DFT results

| Crystal | Functional | Remark | Density of states N(EF) [per eV per atom] | Bare Sommerfeld coefficient [×10⁻⁴ k_B/K per atom] |
|---|---|---|---|---|
| amorphous Mg70Cu21Au9 | r2SCAN | a learned potential made the glass | 0.28 | 0.81 |